First-principles data

formula & symmetry & system & method & remark & result \\
\hline
Ca4NPTe & Cmcm & - & PBEsol & - & average electron effective mass 0.31 m_e \\
Zn2Au4Ca & I4/mmm & - & r2SCAN & - & DOS at the Fermi level 0.29 per eV per atom \\
amorphous Ge18Sb45Se6S31 (at.%) & - & - & r2SCAN+rVV10 & a learned potential made the glass & mass per unit volume 4.786 g cm⁻³; Young's modulus 26.731 GPa; CN_avg 2.833; average bond distance 2.589 Å; energy of formation -0.070 eV per atom \\
Pu2CeTl3S6 & C2/m & - & r2SCAN+rVV10 & - & magnitude of the spin contribution to the cerium magnetic moment in the presence of SOC 1.00 Bohr magnetons; magnitude of the spin contribution to the plutonium magnetic moment in the presence of SOC 4.53 Bohr magnetons; net μ_spin (SOC) 10.68 μB per formula unit \\
InCa3Na3P4(11-20) surface & P6_3mc & top layer Na (out of NaCa), then P, Ca (out of NaCa) and NaCaInP2 & r2SCAN & - & surface energy σ 0.5 J/m^2 \\
HfSSe/WSe2 vdW heterojunction & - & - & r2SCAN+rVV10 with HSE06 band edges & - & CBO (top layer relative to the bottom layer) -1.24 eV \\
TaZrSi2Te2 & Imma & - & SCAN+rVV10 & - & N(E) within ~0.4 eV of EF 0.303 states/eV per atom; mixing enthalpy with respect to P4/nmm TaSiTe and P4/nmm ZrSiTe 11.09 meV/atom \\
ordered Mg0.5Zn0.5S & Pmc2_1 & Zn-on-S antisite (Zn_S), 2a site at (0, 0.17, 0.39) & DD-RSH-CAM & further charges may be stable & (+2/+1) CTL above the VBM 2.83 eV; (+2/+1) CTL below the CBM 1.97 eV; (+1/0) CTL above the VBM 3.31 eV; (+1/0) CTL below the CBM 1.49 eV; (0/−1) CTL above the VBM 4.07 eV; (0/−1) CTL below the CBM 0.73 eV \\
Ba2Si & Pnma & - & r2SCAN & - & r2SCAN band gap before spin-orbit correction 0.16 eV \\
Cs4CdSb2Cl12 & R-3m & electrons & HSE06 + spin-orbit coupling & - & Seebeck coefficient at 600 K and a carrier concentration of 1e+18 cm⁻³ -591 μV/K; Seebeck coefficient at 600 K and a carrier concentration of 1e+19 cm⁻³ -393 μV/K; Seebeck coefficient at 600 K and a carrier concentration of 1e+20 cm⁻³ -202 μV/K; Seebeck coefficient at 600 K and a carrier concentration of 1e+21 cm⁻³ -29 μV/K \\
BiCa3P & P2/m & - & r2SCAN+rVV10 & - & number of electrons in occupied 6s states per Bi atom 1.8; bismuth 6s band centre (filled states only, Fermi level at zero) -10.64 eV; number of electrons in occupied 6p states per Bi atom 4.9; bismuth 6p band centre (filled states only, Fermi level at zero) -2.06 eV; number of electrons in occupied 3p states per P atom 5.0; phosphorus 3p band centre (filled states only, Fermi level at zero) -2.40 eV \\
Nb2VSb & Ama2 & - & r2SCAN & - & Vzz at the V nucleus -1.92 ×10²¹ V/m²; asymmetry parameter η of the V EFG tensor 0.40; magnitude of CQ(V) 2.41 MHz; highest zero-field quadrupole resonance frequency of the V nuclei 0.508 MHz; Vzz at the Sb nucleus -3.00 ×10²¹ V/m²; asymmetry parameter η of the Sb EFG tensor 0.22 \\
AlInPBi & Pmm2 & - & PBEsol & - & N(E) within ~0.2 eV of EF 0.056 states/eV per atom; shear modulus (VRH average) 23.13 GPa; Young's modulus (Voigt–Reuss–Hill average) 60.62 GPa; Poisson's ratio (Voigt–Reuss–Hill average) 0.310; longitudinal sound speed in the polycrystalline material 3.866 km/s; polycrystalline transverse sound velocity 2.028 km/s \\
YMgInS4 & Imma & Mg vacancy & HSE06 & further charges may be stable & (+4/+2) CTL above the VBM 0.06 eV; (+4/+2) CTL below the CBM 1.66 eV; (+2/0) CTL above the VBM 0.67 eV; (+2/0) CTL below the CBM 1.05 eV; (0/−2) CTL above the VBM 1.39 eV; (0/−2) CTL below the CBM 0.33 eV \\
Hf2Ce2O5Se2 & I4/mmm & - & r2SCAN & - & mean Bader effective charge QB of Ce 1.95 e; mean Bader effective charge QB of Hf 2.67 e; mean Bader effective charge QB of O -1.36 e; mean Bader effective charge QB of Se -1.21 e \\
Al3HfSc4 & P4/mmm & - & r2SCAN & - & interband imaginary permittivity ε″ at 3 eV 15; interband imaginary permittivity ε″ at 5 eV 6.5 \\
Lu3ScGe4 & Cm & -1% biaxial strain in the (010) plane & HSE12 & - & theoretical energy band gap 0.0 eV \\
La2B2C3 & C2/m & - & HSE06 & - & theoretical energy band gap 0.3 eV \\
Au2Co2Y5 & P-1 & - & r2SCAN & - & net magnetization 0.0 μB per atom \\
Mo3Ta3Hf2C8 & P1 & neutral Mo-on-Ta antisite (Mo_Ta) (site 2 of 3), 32-atom simulation cell & r2SCAN & doubtful: the cells may differ in a second way, such as a distortion that only some of them made, so their differences needn't come from the stated change & maximum atomic displacement in the host lattice 0.184 Å \\
NpAsS & P4/nmm & +1.5% isotropic strain within the (001) plane & r2SCAN+SOC & - & N(E) within ~0.2 eV of EF 0.679 states/eV per atom; largest on-site spin moment 3.538 Bohr magnetons; largest single-atom μ_orb (magnitude) 1.430 Bohr magnetons \\
Ni3PdN & Pm-3m & - & r2SCAN & - & V/N 11 Å³/atom \\
Ga4Se3S & P63mc & holes & r2SCAN + spin-orbit coupling & - & Seebeck coefficient at room temperature and a carrier concentration of 1e+18 cm⁻³ 483 μV/K \\
AgNiLa6 & I4/mmm & - & r2SCAN & - & formation energy -0.1 eV per atom \\